Simulation summary

Q: What does DFT (r2SCAN) give for Ca(HSeO3)2·H2O (space group P-1, No. 2)?
A: The C11 is 61.9 GPa, the C12 is 12.7 GPa, the C13 is 10.2 GPa, the C22 is 82.3 GPa, the C23 is 19.3 GPa and the C33 is 71.3 GPa.

Task: estimate the DFT (r2SCAN) result for Mo5B3 (space group I4/mcm).
Answer: C11 556 GPa, C12 158 GPa, C13 214 GPa, C33 502 GPa, C44 192 GPa and C66 171 GPa

Q: What does DFT (r2SCAN) give for Sr3InSn3 (space group C2/m, No. 12)?
A: The C44 is 20.8 GPa, the C55 is 23.1 GPa, the C66 is 13.7 GPa, the C15 is -0.8 GPa, the C25 is 2.5 GPa and the C35 is -0.2 GPa.

Q: What does DFT (r2SCAN) give for Pd4PtAu3 (space group I4/mmm, No. 139)?
A: The C11 is 217 GPa, the C12 is 157 GPa, the C13 is 168 GPa, the C33 is 213 GPa, the C44 is 68.7 GPa and the C66 is 60.0 GPa.

Task: estimate the r2SCAN+rVV10 result for C38H32As2 (space group C2, No. 5).
Answer: C46 -1.5 GPa

Q: What does r2SCAN+rVV10 give for Rb2TlAs (space group P21/m)?
A: The C44 is 13.0 GPa, the C55 is 6.9 GPa, the C66 is 4.9 GPa, the C15 is -1.1 GPa, the C25 is 1.8 GPa and the C35 is -0.8 GPa.

Task: estimate the DFT (r2SCAN) result for AgMgP2O7 (space group C2, No. 5).
Answer: C46 16.2 GPa

Task: estimate the r2SCAN+U result for CuNiFe4O8 (space group C2/m, No. 12).
Answer: C44 65.3 GPa, C55 66.7 GPa, C66 68.8 GPa, C15 -21.5 GPa, C25 8.7 GPa and C35 -8.9 GPa

Q: What does DFT (r2SCAN) give for Ag5Au4 (space group I4/mmm, No. 139)?
A: The C11 is 172 GPa, the C12 is 88.9 GPa, the C13 is 114 GPa, the C33 is 145 GPa, the C44 is 39.3 GPa and the C66 is 15.7 GPa.

Task: estimate the DFT (r2SCAN) result for Sr2Rh3Sb (space group P6_3/mmc, No. 194).
Answer: C11 172 GPa, C12 65.1 GPa, C13 71.1 GPa, C33 168 GPa and C44 26.6 GPa

Q: What does DFT (r2SCAN) give for Ca8CuN2 (space group C2/m, No. 12)?
A: The C11 is 61.7 GPa, the C12 is 13.3 GPa, the C13 is 21.3 GPa, the C22 is 69.2 GPa, the C23 is 14.5 GPa and the C33 is 58.9 GPa.

Q: What does DFT (r2SCAN) give for Sr3Te4O11 (space group P-1, No. 2)?
A: The C24 is -6.6 GPa, the C25 is -3.3 GPa, the C26 is -9.1 GPa, the C34 is -1.0 GPa, the C35 is 10.2 GPa and the C36 is 0.9 GPa.

Task: estimate the r2SCAN+U result for MnBO3 (space group R-3, No. 148).
Answer: C11 357 GPa, C12 122 GPa, C13 92.4 GPa, C33 201 GPa, C44 59.6 GPa and C14 18.0 GPa

Q: What does DFT (r2SCAN) give for Y2Pt3AgSn4 (space group P-4m2)?
A: The C11 is 135 GPa, the C12 is 81.9 GPa, the C13 is 111 GPa, the C33 is 158 GPa, the C44 is 16.1 GPa and the C66 is 28.0 GPa.

Q: What does DFT (r2SCAN) give for MgMnPdAu (space group F-43m)?
A: The C11 is 131 GPa, the C12 is 106 GPa and the C44 is 71.5 GPa.

Q: What does r2SCAN+rVV10 give for C3H4CuN3S (space group P2_1/c, No. 14)?
A: The C46 is 2.8 GPa.

Q: What does DFT (r2SCAN) give for ScVPt2Sn2 (space group Pmn2_1, No. 31)?
A: The C44 is 61.4 GPa, the C55 is 58.9 GPa and the C66 is 44.8 GPa.

Q: What does DFT (r2SCAN) give for LaNb2N3 (space group Immm)?
A: The C11 is 323 GPa, the C12 is 88.9 GPa, the C13 is 146 GPa, the C22 is 544 GPa, the C23 is 167 GPa and the C33 is 442 GPa.

Task: estimate the r2SCAN+U result for NiSb3(PO4)6 (space group R3).
Answer: C11 135 GPa, C12 24.5 GPa, C13 53.2 GPa, C33 120 GPa, C44 53.6 GPa and C14 -6.1 GPa

Task: estimate the DFT (r2SCAN) result for ScMg2Pd2Zn2 (space group C2/m, No. 12).
Answer: C44 19.2 GPa, C55 18.6 GPa, C66 47.6 GPa, C15 -18.5 GPa, C25 19.6 GPa and C35 -0.4 GPa

Task: estimate the r2SCAN+rVV10 result for La4RhIrSe2 (space group P2/m).
Answer: C46 11.7 GPa

Q: What does r2SCAN+rVV10 give for NiP2Se6 (space group C2)?
A: The C44 is 3.3 GPa, the C55 is 7.8 GPa, the C66 is 27.2 GPa, the C15 is -1.0 GPa, the C25 is -0.7 GPa and the C35 is 0.0 GPa.

Task: estimate the DFT (r2SCAN) result for La2Co2O3Se2 (space group I4/mmm, No. 139).
Answer: C11 190 GPa, C12 85.6 GPa, C13 57.7 GPa, C33 92.4 GPa, C44 39.5 GPa and C66 63.7 GPa

Q: What does DFT (r2SCAN) give for TiMoB4 (space group Immm)?
A: The C44 is 222 GPa, the C55 is 227 GPa and the C66 is 266 GPa.